Simulation summary

crystal & method & remark & effective work function [eV] \\
\hline
Ir$_{3}$W/a-HfO$_{2}$ interface & r2SCAN & a learned potential made the glass; this method failed a lab check: effective work function on HfO₂ & 4.693 \\
Au$_{3}$Be/a-ZrO$_{2}$ interface & r2SCAN & a learned potential made the glass; this method failed a lab check: effective work function on HfO₂ & 4.134 \\
AgW/a-HfO$_{2}$ interface & r2SCAN & a learned potential made the glass; this method failed a lab check: effective work function on HfO₂ & 3.944 \\
MoNi/a-HfO$_{2}$ interface & r2SCAN & a learned potential made the glass; this method failed a lab check: effective work function on HfO₂ & 4.06 \\
Cr$_{3}$Ta/a-ZrO$_{2}$ interface & r2SCAN & a learned potential made the glass; this method failed a lab check: effective work function on HfO₂ & 4.036 \\
largely disordered IrLu on amorphous HfO2 & r2SCAN & a learned potential made the glass; this method failed its lab check & 3.793 \\
Hf$_{3}$Ta/a-HfO$_{2}$ interface & r2SCAN & a learned potential made the glass; this method failed a lab check: effective work function on HfO₂ & 3.52 \\